Computed values

| crystal | symmetry | case | theory | remark | result |
|---|---|---|---|---|---|
| InSn2GeTe4 | P2/m | - | r2SCAN+rVV10 | - | width of the hyperbolic frequency range 0.00 eV; mean imaginary dielectric constant ε₂ due to interband transitions at wavelengths of 800 to 2500 nm 42 |
| hafnium orthosilicate | I41/amd | P substituting for Si neighboring interstitial H | HSE | some electrons of P_Si–H_i(-4) may be the host's own | spin magnetic moment in the -4 charge state 0 μB |
| Ti6Al2O | P-3m1 | - | r²SCAN | - | formation enthalpy -0.92 eV atom⁻¹ |
| MoPt4 | R-3m | - | r²SCAN | - | formation enthalpy -0.14 eV atom⁻¹ |
| Rb4LaNp3O12 | Im-3m | - | r2SCAN shifted to the HSE06 gap | - | photon energy at which the direct absorption coefficient reaches 10 μm⁻¹ 3.24 eV; α_direct at λ = 589 nm 0.00 per μm; maximum theoretical PV efficiency for a 0.5-micrometer-thick absorber (direct absorption only) 4.1 % |
| Ca2Pd2Ge | Fdd2 | negative charge carriers (e⁻) | HSE06 with spin–orbit coupling | - | 900 K Seebeck coefficient when doped to 1e+18 carriers per cubic centimeter -5 μV/K; 900 K Seebeck coefficient when doped to 1e+19 carriers per cubic centimeter -6 μV/K; 900 K Seebeck coefficient when doped to 1e+20 carriers per cubic centimeter -14 μV/K; 900 K Seebeck coefficient when doped to 1e+21 carriers per cubic centimeter -58 μV/K |
| NiMn2Fe3(PO4)6 | P1 | - | HSE | - | max abs(m) in Fe atomic spheres 4.00 μB; max abs(m) in Mn atomic spheres 3.49 μB; max abs(m) in Ni atomic spheres 1.08 μB |
| MgZnVO4 | Imma | - | MACE-MPA-0 (machine-learned potential) | doubtful: the cell and its end members may not have kept one structure | ΔH_mix relative to Mg2VO4 (Fd-3m) and Zn2VO4 (Fd-3m) -3.027 meV/atom |
| B2NP | P-4m2 | (100) face, 10.1 Å film | TPSS | - | theoretical energy band gap 0.00 eV |
| CdBr2(0001) (P63mc) [4H polytype]/TlInSe2(100) (I4/mcm) interface | - | - | r2SCAN+rVV10 | - | separation work 0.182 J m-2; minimum atom–atom distance between film and substrate 3.65 angstrom; interface dipole -0.108 eV |
| strontium pyrotantalate | Cmcm | K substituting for Sr (12-fold site), 1 in 8 | r²SCAN | - | substitutional energy 4.93 eV |
| Hf2TlC MAX phase | - | (10-10) face, top layer Tl (out of Hf2Tl), then 2 Hf (out of Hf2Tl) and 2 C | r²SCAN | - | change in distance of the outermost Tl atoms from the slab midplane on relaxation -0.02 angstrom |